DFT results

Formula, Space group, Method, Result
AgLaO2, "P2/c, monoclinic", DD-RSH-CAM, calculated VBM–CBM gap 3.82 eV
AgIr2Sc4, "R-3m, rhombohedral", DFT (r2SCAN), Sc 3d PDOS at EF (states/eV/Sc atom) 0.62; Ir 5d PDOS at EF (states/eV/Ir atom) 0.12; Ag 4d PDOS at EF (states/eV/Ag atom) 0.057